First-principles data

When Li2CrNb2S6 (space group P-3m1) is calculated with r2SCAN+rVV10, the magnetic moment is 0.00 μB/atom.
We ran r2SCAN+rVV10 on MgIrCl6 (space group C2) and found that its energy per unit area required to peel a layer from the bulk is 13.4 meV/Å^2, its E_exf per atom is 54 meV atom⁻¹ and its single-layer ionisation potential is 7.16 eV.
When ordered ZnS0.25Se0.5Te0.25 (space group R3m, #160) is calculated with PBEsol, the mean atomic volume is 22.9 Å^3/atom.
We ran r2SCAN+rVV10 with HSE06 band edges on a hydrogen interstitial defect in Hg2BeTe3 (space group Cmc2_1, #36) and found that its transition level ε(+/-) measured from the VBM is 0.66 eV and its transition level ε(+/-) measured down from the CBM is 0.56 eV.